With r2SCAN+rVV10, we obtain for Ba6PdSb2 [P-62m] a DOS at the Fermi level of 0.86 per eV per atom.
Calculations on Y2WRu5B2 [P4/mbm] with r2SCAN yield an Y 4d projected DOS at the Fermi level (states/eV per Y atom) of 0.30, a W 5d projected DOS at the Fermi level (states/eV per W atom) of 0.44, a Ru 4d projected DOS at the Fermi level (states/eV per Ru atom) of 0.59 and a B 2p projected DOS at the Fermi level (states/eV per B atom) of 0.24.
Calculations on Ba4Ir6O19 [I23] with HSE06 yield a theoretical minimum direct band gap of 0.95 eV.
With r2SCAN+SOC, we obtain for p-type conduction in Ag2PO3F [C2/c] (remark: The undoped crystal's own electrons and holes change the coefficient by 10 μV/K or more up to 10¹⁸ per cm³ at 900 K, and the second set's often at heavier doping and lower temperature too. Those values hang on the gap, and on giving electrons and holes the same relaxation time. r2SCAN usually makes a gap too narrow. HSE06 gives these bands a gap of 2.65 eV; The holes are so heavy that they may hop rather than move in bands, which the calculation assumes) a 900 K Seebeck coefficient when doped to 1e+18 carriers per cubic centimeter of 559 μV/K, a 900 K Seebeck coefficient when doped to 1e+19 carriers per cubic centimeter of 603 μV/K, a 900 K Seebeck coefficient when doped to 1e+20 carriers per cubic centimeter of 407 μV/K and a 900 K Seebeck coefficient when doped to 1e+21 carriers per cubic centimeter of 203 μV/K.
Calculations on Fe7Zn [Fm-3m] with r2SCAN yield a free-carrier plasma frequency of 5.10 eV, an rms band velocity at the Fermi level of 4.78 ×10⁵ m/s, a λ × ρ_0 of 12.3 ×10⁻¹⁶ Ω m² and a degree of spin polarization of the current of 59 %.
With r2SCAN, we obtain for Zr2Al3 [P4/m] a nearest-neighbour Zr–Al distance of 2.81 Å and a d_NN(Al–Al) of 2.88 Å.
Experiment gives Cr5B3 (I4/mcm) a work function of 2.74 eV (298 K). Calculations on the Cr5B3 (101) surface [I4/mcm] (outermost layer B, subsurface Cr, B and Cr) with r2SCAN yield a work function φ of 4.79 eV.
With a learned potential, we obtain for non-crystalline Si32.2Sr1.7O66.1 a ρ of 2.307 g cm⁻³, a number density of atoms of 65.812 atoms/nm³ and an average cation CN of 4.130.